r²SCAN gives orthorhombic MnFeB$_3$ [Cmcm] a magnetic moment per formula unit of 0.00 μB.